DFT results

Al8BaCa (space group Cmmm) was studied in MACE-MPA-0 (machine-learned potential), where its cell volume V equals 448.3 Å³ and its number of formula units Z equals 2. γ-copper(I) chloride was studied in BEEF-vdW, where its volume of the unit cell equals 167.3 Å³ and its number of atoms in the cell equals 8. B2 LuZn (space group Pm-3m) was studied in PBEsol+SOC, where its conventional cell volume (2 atoms) equals 40.20 Å³. Within DFT-PBEsol, AlAsIn2N2 (space group Pm) is found to have a unit-cell volume of 203.1 Å³ and a number of atoms in the cell of 12. Within DFT-PBEsol, epsilon-Ti2N (space group P42/mnm) is found to have a unit cell volume of 72.18 Å³, a number of atoms in the cell of 6 and a volume per atom of 12.03 Å³. Al8La3O24Y5 (space group Pm) was studied in DFT (r2SCAN), where its cell volume equals 419.6 Å³, its number of atoms in the cell equals 40 and its volume per atom equals 10.49 Å³. InPS4 (space group I222) was studied in PET-OMat-S+D3(BJ) (machine-learned potential), where its volume of the conventional unit cell (12 atoms) equals 300.8 Å³ and its volume per atom equals 25.07 Å³. BiSbSe2Te (space group P3m1) was studied in vdW-DF3-opt2, where its cell volume V (5 atoms) equals 152.3 Å³. Cs2I4S (space group I4/mmm) was studied in SCAN+rVV10, where its unit-cell volume (Z = 2) equals 694.3 Å³. Within TPSS, NdO3V (space group Pm-3m) (remark: doubtful) is found to have a unit cell volume (5 atoms) of 57.37 Å³. Ag4CdSn (space group F-43m) was studied in DFT (r2SCAN), where its unit cell volume (24 atoms) equals 476.4 Å³ and its volume per atom equals 19.85 Å³. Cu2TaTi4W2 (space group C2/m) was studied in MACE-MPA-0 (machine-learned potential), where its unit cell volume equals 280.2 Å³, its number of formula units Z equals 2 and its volume per atom equals 15.57 Å³. Within SevenNet-l3i5 (machine-learned potential), Ba3FGaO4 (space group I4/mcm) is found to have a conventional cell volume of 640.1 Å³, a number of formula units Z of 4 and a volume per atom of 17.78 Å³. InO3Sb (space group Cm) was studied in MACE-MPA-0 (machine-learned potential), where its volume of the unit cell (10 atoms) equals 165.6 Å³. rock-salt ScP (space group Fm-3m) was studied in SOGGA, where its cell volume V (Z = 4) equals 143.5 Å³. AsCu3S2 (space group Imm2) was studied in DFT (r2SCAN), where its cell volume equals 203.3 Å³ and its number of formula units Z equals 2. Within SG4, CGe4Si (space group P3m1) is found to have a cell volume V (6 atoms) of 108.9 Å³. Within PET-MAD-S 1.6 (machine-learned potential), Au2CuSn3 (space group P-3m1) is found to have a unit cell volume of 257.7 Å³ and a number of formula units Z of 2. Within DFT (LDA), CSi5 (space group P3m1) is found to have a unit cell volume of 96.87 Å³ and a number of atoms in the cell of 6. CuN2Sb (space group I-42d) was studied in r2SCANh, where its unit cell volume (16 atoms) equals 211.9 Å³. NiSiV6 (space group Pm-3) was studied in MACE-MPA-0 (machine-learned potential), where its conventional cell volume equals 101.1 Å³ and its number of atoms in the cell equals 8. Within DFT (r2SCAN), C2MgN2 (space group P-43m) is found to have a conventional cell volume of 237.5 Å³, a number of atoms in the cell of 10 and a volume per atom of 23.75 Å³. Within DFT-PBEsol, ILa3O4 (space group P4/mmm) is found to have a conventional cell volume (Z = 1) of 162.0 Å³. Within DFT-PBE, Cl8Li6Mn (space group Fm-3m) is found to have a cell volume V of 1112 Å³ and a number of atoms in the cell of 60. Within DFT (LDA), Zr3SSe3Te2 (space group P3m1) is found to have a cell volume (9 atoms) of 221.3 Å³ and a volume per atom of 24.59 Å³. B3CoNi2 (space group Cmcm) was studied in DFT (r2SCAN), where its conventional cell volume equals 187.2 Å³, its number of formula units Z equals 4 and its volume per atom equals 7.799 Å³. MgO6Pt2 (space group P-31m) was studied in DFT (r2SCAN), where its unit cell volume equals 98.91 Å³, its number of formula units Z equals 1 and its volume per atom equals 10.99 Å³. GaOY3 (space group Pm-3m) was studied in DFT (r2SCAN), where its cell volume (Z = 1) equals 103.0 Å³. Heusler Pd2SnTi was studied in OFR2, where its unit cell volume equals 260.5 Å³ and its number of atoms in the cell equals 16. Within r2SCANh, Cu2MgSiSe4 (space group Pmn21) is found to have a volume of the conventional unit cell of 351.4 Å³, a number of atoms in the cell of 16 and a volume per atom of 21.96 Å³. Within DFT (r2SCAN), Na4CaP6O18 (space group C2/c) is found to have a unit-cell volume of 1471 Å³ and a number of formula units Z of 4. Within DFT (r2SCAN), distrontium cuprate (Sr2CuO3) (space group Immm) is found to have a unit cell volume (12 atoms) of 173.6 Å³.